DFT results

Crystal	Space group	Method	Largest electrons' part of the Pockels coefficient [pm/V]
Ba₅Sb₂O₁₀	No. 36	r²SCAN	0.42
Ba₂InSbSe₅	No. 36	r2SCAN and r2SCAN+rVV10	0.90